First-principles data

Al₃AgEu in I4mm was studied in HSE06, where its cell volume equals 214.2 Å³ and its number of atoms in the cell equals 10.

Within SevenNet-l3i5 (machine-learned potential), TbGeBi in Cmcm is found to have a cell volume of 315.1 Å³, a number of formula units Z of 4 and a volume per atom of 26.26 Å³.

Al₃CuPtIr in P4mm was studied in PBE, where its cell volume equals 83.72 Å³ and its number of formula units Z equals 1.

Within PBEsol, AlPO₄ in I4̄ is found to have a cell volume of 189.2 Å³ and a number of formula units Z of 2.

Within r²SCAN, Ru₃Si in Pnma is found to have a cell volume of 214.6 Å³, a number of formula units Z of 4 and a volume per atom of 13.41 Å³.

Al₂SSe₂ in C2/m was studied in PET-MAD-S 1.6 (machine-learned potential), where its cell volume equals 408.4 Å³ and its number of formula units Z equals 4.

NbWMo4 in Cmm2 was studied in HSE06, where its cell volume equals 189.9 Å³ and its number of formula units Z equals 2.

Within r2SCAN+rVV10, SrPbB₂O₆ in R3̄ is found to have a cell volume (hexagonal axes, 30 atoms) of 375.3 Å³.